First-principles data

crystal; symmetry; method; remark; formation energy [eV per atom]
ZnCdCu4O6; Pmm2; GGA-PBEsol; -; -0.76
Ti3FeAl3Ge2; P-62m; r²SCAN; -; -0.46
Hf3Ti3Ge2Si; P-62m; optB88-vdW; doubtful: it includes the strain energy of another functional's geometry; -0.68
AgCdGaS3; Cm; r2SCAN+rVV10; -; -0.65
BaYNO; P4/mmm; HSE; -; -1.86
SrPtV2O8; P-3m1; r²SCAN; -; -2.22
LaAuZn2Ga; Imm2; GGA-PBEsol; -; -0.52
Cu4AuZn8; I4/mmm; r²SCAN; -; -0.08
MnFeP2; P21/m; r²SCAN; -; -0.49
Ti4ZnGe7; I-4m2; r²SCAN; -; -0.42
LaMgIO6; P-31c; HSE; -; -1.88
BaMgS2; Cmcm; SevenNet-l3i5 (machine-learned potential); -; -1.74
C18H12N6O4Zn; C2; r2SCAN+rVV10; -; -0.18
Ni4PtCu4; I4/mmm; r²SCAN; -; 0.01
Ti3RuO8; Immm; r²SCAN; -; -2.75
Ca2CdTeO6; R3; GGA-PBEsol; -; -2.01